According to Hartree-Fock+SOC, Cd5Se3Te2 (space group R3m) has a unit cell volume (hexagonal axes) of 1021 Å³ and a number of formula units Z of 3.
At the r2SCAN+rVV10 level, BiIn2Te3 (space group Immm) shows a unit cell volume (12 atoms) of 377.3 Å³.
At the r2SCAN+rVV10 level, TlF (space group P4/nmm) shows a conventional cell volume of 81.36 Å³, a number of atoms in the cell of 4 and a volume per atom of 20.34 Å³.
At the PBEsol level, Ti3W2 (space group R-3m) shows a unit cell volume (hexagonal axes) of 238.5 Å³ and a number of formula units Z of 3.
At the r2SCAN level, ZrTiCo2Ge2 (space group Cm) shows a volume of the conventional unit cell (12 atoms) of 176.5 Å³ and a volume per atom of 14.71 Å³.
According to r2SCAN, Hf4C2SbS (space group P-6m2) has a volume of the conventional unit cell (Z = 1) of 128.6 Å³.
At the PBEsol level, fluorite-type lead dioxide shows a unit-cell volume (Z = 4) of 151.5 Å³.
At the r2SCAN+rVV10 level, RbTl2SbF6 (space group P1) shows a unit cell volume (10 atoms) of 197.9 Å³ and a volume per atom of 19.79 Å³.